First-principles data

At the HSE06 level, Na3AgBr3I (Cm, #8) (remark: doubtful: it includes the strain energy of another functional's geometry) shows a mixing energy relative to Ag4Br3I and Na4Br3I in the I-42m structure of -0.607 meV per atom.